LaSc2Pd (P4/mmm) | DFT (r2SCAN) | density of states at the Fermi level 0.53 per eV per atom
NbFe3B2 (Cmmm) | DFT (r2SCAN) | density of states at the Fermi level 0.64 per eV per atom